Calculated properties

According to r2SCAN+rVV10, the neutral point defect V_Ba in B5Ba10CuN12 in C2/m, #12 (remark: unsure) has a vacancy-induced change in total magnetic moment of 0.00 μ_B.
At the r2SCAN+rVV10 level, the neutral point defect V_Se in PbSe4Sr3 in I4/mmm, #139 shows a vacancy-induced change in total magnetic moment of 0.00 μ_B.
According to r2SCAN, a neutral Cu vacancy in Cu3GaSe4 in I-42m has a vacancy-induced change in total magnetic moment of 0.00 μ_B.
According to r2SCAN, a neutral Co vacancy in Fe2Co3Si in P-3m1 has a vacancy-induced change in total magnetic moment of -2.17 μ_B.
According to r2SCAN, a neutral Ir vacancy in Ir19Al17Si25 in I-4m2 has a vacancy-induced change in total magnetic moment of 0.00 μ_B.